DFT results

## PO2F in P21
derived from diffusion Monte Carlo on cohesion (with LDA's fixed nodes) and from the RPA on formation and cohesion (on r²SCAN's orbitals) results
RPA underestimation of the cohesive energy: 0.34 eV per atom

## Al2O6Sr3 in I4/mmm, No. 139
derived from diffusion Monte Carlo on cohesion (with LDA's fixed nodes) and from the RPA on formation and cohesion (on r²SCAN's orbitals) results
RPA underestimation of the cohesive energy: 0.26 eV per atom